First-principles data

| compound | symmetry | method | E$_{f}$ [eV per atom] |
|---|---|---|---|
| CsSb$_{3}$Zn$_{4}$ | P4/mmm | r²SCAN+rVV10 | -0.23 |